{"compound": "LaTeS", "space_group": "P4/nmm, No. 129", "method": "r2SCAN+rVV10", "volume of the unit cell [Å³]": 162.1, "number of atoms in the cell": 6}
{"compound": "Ta3Cd2N", "space_group": "P4132", "method": "r2SCAN meta-GGA", "volume of the unit cell (Z = 4) [Å³]": 372.7}
{"compound": "Cs2LiRhF6", "space_group": "Fm-3m", "method": "GGA-PBEsol", "volume of the unit cell (40 atoms) [Å³]": 613.9, "volume per atom [Å³]": 15.35}
{"compound": "ScMgLa2", "space_group": "Pmm2, No. 25", "method": "r2SCAN meta-GGA", "volume of the unit cell [Å³]": 119.7, "number of atoms in the cell": 4}
{"compound": "NaCu3Te2", "space_group": "C2/m, No. 12", "method": "r2SCAN meta-GGA", "volume of the unit cell [Å³]": 521.0, "number of atoms in the cell": 24}
{"compound": "Zn2FeO3", "space_group": "Imm2", "method": "r2SCAN+U", "volume of the unit cell (12 atoms) [Å³]": 144.5, "volume per atom [Å³]": 12.04}
{"compound": "Sr2Pt(OH)2S2", "space_group": "P21/c, No. 14", "method": "r2SCAN meta-GGA", "volume of the unit cell (18 atoms) [Å³]": 309.6}
{"compound": "Al2Ti2GeO9", "space_group": "C2/c, No. 15", "method": "r2SCAN meta-GGA", "volume of the unit cell (Z = 4) [Å³]": 530.3}